Computed values

With r²SCAN+U, we obtain for InMoO4 (indium molybdenum oxide) in P2_1/c (T/K = 300) a κL,a of 4.2 W/m-K, a b-axis lattice thermal conductivity of 6.8 W/m-K and a lattice thermal conductivity along the c axis of 6.0 W/m-K.
With r²SCAN+rVV10, we obtain for Sr3SbN in P6_3/mmc (T/K = 300) a κph of 2.8 W/m-K, a monoisotopic lattice thermal conductivity of 2.8 W/m-K, a lattice thermal conductivity κL for 100 nm grains of 2.4 W/m-K, a lattice thermal diffusivity (D_lat) of 2.1 mm²/s, an isochoric heat capacity Cv of 1.37 MJ/(m³ K) and a heat-capacity-weighted phonon–phonon linewidth in per cent of frequency of 2.8.
Calculations on Ca3GeN3 in R-3 (at 600 K) with r2SCAN yield a κph of 3.5 W/m-K, a monoisotopic lattice thermal conductivity of 3.5 W/m-K, a lattice thermal conductivity κL for 100 nm grains of 2.7 W/m-K, a lattice thermal diffusivity (D_lat) of 1.4 mm²/s, an isochoric heat capacity Cv of 2.43 MJ/(m³ K) and a heat-capacity-weighted phonon–phonon linewidth in per cent of frequency of 3.7.
Calculations on Ba5Au2O8 (barium gold oxide) in I4/mmm (T/K = 600) with r2SCAN yield a κL,a of 1.3 W/m-K, a b-axis lattice thermal conductivity of 1.3 W/m-K and a lattice thermal conductivity along the c axis of 1.4 W/m-K.
Calculations on La3AgSiSe7 in P6_3 (T/K = 600) with r2SCAN yield a κph of 0.82 W/m-K, a monoisotopic lattice thermal conductivity of 0.82 W/m-K, a lattice thermal conductivity κL for 100 nm grains of 0.71 W/m-K, a lattice thermal diffusivity (D_lat) of 0.52 mm²/s, an isochoric heat capacity Cv of 1.56 MJ/(m³ K) and a heat-capacity-weighted phonon–phonon linewidth in per cent of frequency of 4.2.
Calculations on MgMo2O5 (magnesium molybdenum oxide) in Cmcm (T/K = 600) with r²SCAN+U yield a κph of 3.4 W/m-K, a monoisotopic lattice thermal conductivity of 3.4 W/m-K, a lattice thermal conductivity κL for 100 nm grains of 2.8 W/m-K, a lattice thermal diffusivity (D_lat) of 1.1 mm²/s, an isochoric heat capacity Cv of 3.04 MJ/(m³ K) and a heat-capacity-weighted phonon–phonon linewidth in per cent of frequency of 7.0.
Calculations on BaSrMnS3 in Pnma (at 600 K) with r²SCAN+rVV10 yield a κph of 0.97 W/m-K, a monoisotopic lattice thermal conductivity of 0.97 W/m-K, a lattice thermal conductivity κL for 100 nm grains of 0.86 W/m-K, a lattice thermal diffusivity (D_lat) of 0.60 mm²/s, an isochoric heat capacity Cv of 1.61 MJ/(m³ K) and a heat-capacity-weighted phonon–phonon linewidth in per cent of frequency of 4.2.
Calculations on chalcopyrite MgGeSb2 (T/K = 300) with r²SCAN+rVV10 yield a κph of 8.0 W/m-K, a monoisotopic lattice thermal conductivity of 8.1 W/m-K, a lattice thermal conductivity κL for 100 nm grains of 3.6 W/m-K, a lattice thermal diffusivity (D_lat) of 6.4 mm²/s, an isochoric heat capacity Cv of 1.26 MJ/(m³ K) and a heat-capacity-weighted phonon–phonon linewidth in per cent of frequency of 0.85.